{"compound": "MgSeO3", "space_group": "Pnma", "method": "r²SCAN", "distance to the convex hull [meV/atom]": 45, "cohesive energy (E_coh) [eV per atom]": 4.30, "mass density [g/cm³]": 3.64}
{"compound": "trigonal LaCu₂P₂ (lanthanum copper phosphide)", "space_group": "P3̄m1, #164", "system": "(112̄0) surface plane, 7.9 Å film", "method": "r²SCAN", "electronic DOS in a window of about ±0.2 eV centered on the Fermi energy [states/eV per atom]": 0.510}
{"compound": "double perovskite Sr₂CaMoO₆", "method": "r²SCAN", "conduction-band density-of-states effective mass [mₑ]": 1.7, "effective conduction band density of states (300 K) [cm⁻³]": 5.4e+19, "splitting between the lowest and second-lowest conduction bands [eV]": 0.00, "effective mass (holes) [mₑ]": 11, "density-of-states mass md* for holes [mₑ]": 19, "300 K effective density of valence-band states NV [cm⁻³]": 2.1e+21}
{"compound": "rhombohedral Sn₄SSeTe₂", "space_group": "R3m, #160", "system": "+2.4% biaxial strain in the (11-20) plane", "method": "r²SCAN", "remark": "doubtful: the cells may differ in a second way, such as a distortion that only some of them made, so their differences needn't come from the stated change; without LO-TO splitting", "ω_max(Γ) [1/cm]": 196}